First-principles data

Sb$_2$S$_3$ (C2/m), S$_{\mathrm{i}}$ by r2SCAN+rVV10 with HSE06 band edges -> (2+/0) defect level above the top of the valence band 0.41 eV, (2+/0) defect level below the bottom of the conduction band 1.20 eV, (0/2-) defect level above the top of the valence band 1.03 eV, (0/2-) defect level below the bottom of the conduction band 0.58 eV